{"compound": "TiMoN2", "space_group": "P-6", "method": "r²SCAN-L", "unit cell volume [Å³]": 126.5, "number of atoms in the cell": 12}
{"compound": "B2 AuMg", "space_group": "Pm-3m, cubic", "method": "PBE", "cell volume V [Å³]": 36.13, "number of atoms in the cell": 2}
{"compound": "BeSe2Zn", "space_group": "Pca21, orthorhombic", "method": "r²SCAN+rVV10", "unit-cell volume [Å³]": 625.6, "number of atoms in the cell": 32}
{"compound": "AgCsMgS2", "space_group": "Cmme, orthorhombic", "method": "SevenNet-0 (machine-learned potential)", "unit cell volume (Z = 4) [Å³]": 571.4}
{"compound": "Al", "space_group": "Fmmm, orthorhombic", "method": "PBE", "cell volume V [Å³]": 148.8, "number of atoms in the cell": 8}
{"compound": "AuNiS2", "space_group": "R-3m", "method": "HSE06", "conventional cell volume (hexagonal axes, 12 atoms) [Å³]": 207.1, "volume per atom [Å³]": 17.25}
{"compound": "Bi2Ru", "space_group": "C2/m, monoclinic", "method": "SCAN", "unit-cell volume [Å³]": 303.3, "number of formula units Z": 4}
{"compound": "Sb2AsS2", "space_group": "C2/m", "method": "LDA", "volume of the unit cell [Å³]": 457.6, "number of formula units Z": 4}
{"compound": "C2CoLa", "space_group": "Amm2, orthorhombic", "method": "r2SCAN", "conventional cell volume (8 atoms) [Å³]": 108.9}
{"compound": "Zr5TaSiC3", "space_group": "P3m1", "method": "PBEsol", "unit cell volume [Å³]": 161.1, "number of formula units Z": 1}
{"compound": "NbRu5", "space_group": "Cmmm, orthorhombic", "method": "PET-OMat-S (machine-learned potential)", "unit-cell volume (12 atoms) [Å³]": 174.8}
{"compound": "CrCuFeSe4", "space_group": "P4122, tetragonal", "method": "r2SCAN", "unit cell volume (Z = 4) [Å³]": 544.6}
{"compound": "K3SiF7", "space_group": "P4/mbm", "method": "r²SCAN+rVV10", "volume of the unit cell (22 atoms) [Å³]": 312.2}
{"compound": "3R-Se2W", "space_group": "R3m, rhombohedral", "method": "optB86b-vdW", "cell volume (hexagonal axes, Z = 3) [Å³]": 185.9, "volume per atom [Å³]": 20.66}
{"compound": "BaF8MnSn2", "space_group": "P-1, triclinic", "method": "r²SCAN+U+rVV10", "cell volume (12 atoms) [Å³]": 186.5}
{"compound": "CdMg4Te8Zn3", "space_group": "C2, monoclinic", "method": "PET-MAD-S 1.6 (machine-learned potential)", "unit cell volume [Å³]": 1019, "number of formula units Z": 2, "volume per atom [Å³]": 31.84}
{"compound": "Ga2VZn", "space_group": "I-4m2, tetragonal", "method": "PET-MAD-S 1.6 (machine-learned potential)", "unit cell volume [Å³]": 113.0, "number of formula units Z": 2}
{"compound": "Ta", "space_group": "Fd-3m", "method": "spline MEAM (force field)", "cell volume V [Å³]": 456.1, "number of atoms in the cell": 24}
{"compound": "AgAuLiO4P", "space_group": "I-4, tetragonal", "method": "vdW-DF3-opt1", "cell volume [Å³]": 196.0, "number of formula units Z": 2}
{"compound": "B2CTe", "space_group": "I-42d, tetragonal", "method": "PBEsol", "cell volume (Z = 4) [Å³]": 181.2}
{"compound": "MgZn3Te4", "space_group": "P63mc", "method": "PBE", "volume of the unit cell [Å³]": 492.2, "number of formula units Z": 2}
{"compound": "Cs2SiF6", "space_group": "Fm-3m", "method": "r2SCAN", "unit cell volume (Z = 4) [Å³]": 701.3}
{"compound": "AlCo2W", "space_group": "P4/mmm, tetragonal", "method": "PBEsol", "unit-cell volume (4 atoms) [Å³]": 47.72}
{"compound": "Al2Li3", "space_group": "R-3m, rhombohedral", "method": "HSE06", "unit cell volume (hexagonal axes, Z = 3) [Å³]": 239.8, "volume per atom [Å³]": 15.99}